First-principles data

We ran PET-OMAD-S (machine-learned potential) on InAgI2 in No. 140 and found that its unit cell volume is 500.2 Å³ and its number of atoms in the cell is 16.